First-principles data

Task: estimate the DFT (PBE) result for V_Ga⁰ (site 4 of 4) in Al1 Ga4 In1 N6 (P3m1, trigonal) (cell size N_atoms = 36) (remark: doubtful: the moment doesn't fit the electron count, so bands are partly filled on this k-mesh).
Answer: M_tot per cell 2.75 μ_B and largest atomic spin magnetic moment 0.278 μ_B

Q: What does DFT (r2SCAN) give for V_Na⁰ in hexagonal sodium bismuthide (P63/mmc, hexagonal) (cell size N_atoms = 24) (remark: doubtful: the moment doesn't fit the electron count, so bands are partly filled on this k-mesh)?
A: The M_tot per cell is 0.840 μ_B and the largest atomic spin magnetic moment is 0.101 μ_B.

Task: estimate the DFT-LDA result for V_Se⁰ (site 1 of 3) in Hf2 Se6 Zr1 (P-3m1, trigonal) (cell size N_atoms = 36) (remark: doubtful: the moment doesn't fit the electron count, so bands are partly filled on this k-mesh).
Answer: M_tot per cell 1.203 μ_B and largest atomic spin magnetic moment 0.103 μ_B

Q: What does DFT (PBEsol) give for Nb substituting for Ti (site 2 of 3) in TiSiC2 (P3m1) (1 in 9) (remark: doubtful)?
A: The M_tot per cell is 0.994 μ_B.

Task: estimate the DFT (r2SCAN) result for Mn substituting for Ga (site 1 of 4) in InGa2N3 (P3m1) (1 in 12).
Answer: M_tot per cell 4 μ_B and largest atomic spin magnetic moment 3.624 μ_B

Q: What does DFT-LDA give for S_Cl in cesium hexachlorotitanate (Fm-3m, cubic) (sublattice concentration 1/24)?
A: The M_tot per cell is 1 μ_B and the largest atomic spin magnetic moment is 0.771 μ_B.